- monoclinic La8RuZn2 [C2/m]: r2SCAN Zn NQCC (absolute value) 7.45 MHz, highest NQR transition frequency for Zn 2.14 MHz